Computed values

Al4RhLaSi2 [P4/mmm] | r2SCAN | ε_2 at 3 eV excluding the intraband (Drude) term 16 | ε_2 at 5 eV excluding the intraband (Drude) term 10
WTaC [P3m1] | r2SCAN | ε_2 at 3 eV excluding the intraband (Drude) term 17 | ε_2 at 5 eV excluding the intraband (Drude) term 13
V4Ti2Si3C3 [C2/c] | r2SCAN | ε_2 at 3 eV excluding the intraband (Drude) term 13 | ε_2 at 5 eV excluding the intraband (Drude) term 14
Ir2Sc3Y [Pmc21] | r2SCAN | ε_2 at 0.5 eV excluding the intraband (Drude) term 55 | ε_2 at 0.75 eV excluding the intraband (Drude) term 36 | ε_2 at 1 eV excluding the intraband (Drude) term 27 | ε_2 at 1.25 eV excluding the intraband (Drude) term 21 | ε_2 at 1.5 eV excluding the intraband (Drude) term 25 | ε_2 at 2 eV excluding the intraband (Drude) term 16
TlCa7Li2N2 [Cmmm] | r2SCAN | ε_2 at 0.5 eV excluding the intraband (Drude) term 25 | ε_2 at 0.75 eV excluding the intraband (Drude) term 26 | ε_2 at 1 eV excluding the intraband (Drude) term 12 | ε_2 at 1.25 eV excluding the intraband (Drude) term 7.0 | ε_2 at 1.5 eV excluding the intraband (Drude) term 3.4 | ε_2 at 2 eV excluding the intraband (Drude) term 5.2
TaMoTe4 [Pmn21] | r2SCAN+rVV10 | ε_2 at 3 eV excluding the intraband (Drude) term 13 | ε_2 at 5 eV excluding the intraband (Drude) term 12
NiYSi3 [Cmmm] | r2SCAN | ε_2 at 3 eV excluding the intraband (Drude) term 16 | ε_2 at 5 eV excluding the intraband (Drude) term 12
ordered Hf0.75Ti0.25Si [Pm] | r2SCAN | ε_2 at 3 eV excluding the intraband (Drude) term 14 | ε_2 at 5 eV excluding the intraband (Drude) term 13
Ir2RuScB [P4/mmm] | r2SCAN | ε_2 at 3 eV excluding the intraband (Drude) term 28 | ε_2 at 5 eV excluding the intraband (Drude) term 11
Sn2In5Mg5 [C2/m] | r2SCAN | ε_2 at 3 eV excluding the intraband (Drude) term 7.2 | ε_2 at 5 eV excluding the intraband (Drude) term 1.3
Rh4BaNaP4 [Cmmm] | r2SCAN | ε_2 at 3 eV excluding the intraband (Drude) term 10 | ε_2 at 5 eV excluding the intraband (Drude) term 5.2
In2Pd8Y [C2/m] | r2SCAN | ε_2 at 3 eV excluding the intraband (Drude) term 12 | ε_2 at 5 eV excluding the intraband (Drude) term 6.2
Pd4BiAs3 [Imm2] | r2SCAN | ε_2 at 0.5 eV excluding the intraband (Drude) term 80 | ε_2 at 0.75 eV excluding the intraband (Drude) term 66 | ε_2 at 1 eV excluding the intraband (Drude) term 58 | ε_2 at 1.25 eV excluding the intraband (Drude) term 46 | ε_2 at 1.5 eV excluding the intraband (Drude) term 33 | ε_2 at 2 eV excluding the intraband (Drude) term 23
Ti3Mo3Sb2 [R32] | r2SCAN | ε_2 at 3 eV excluding the intraband (Drude) term 20 | ε_2 at 5 eV excluding the intraband (Drude) term 8.4
Mo2NbHf [Fm-3m] | r2SCAN | ε_2 at 0.5 eV excluding the intraband (Drude) term 82 | ε_2 at 0.75 eV excluding the intraband (Drude) term 36 | ε_2 at 1 eV excluding the intraband (Drude) term 31 | ε_2 at 1.25 eV excluding the intraband (Drude) term 26 | ε_2 at 1.5 eV excluding the intraband (Drude) term 12 | ε_2 at 2 eV excluding the intraband (Drude) term 14
Pd12BaB6 [R-3m] | r2SCAN | ε_2 at 3 eV excluding the intraband (Drude) term 11 | ε_2 at 5 eV excluding the intraband (Drude) term 6.2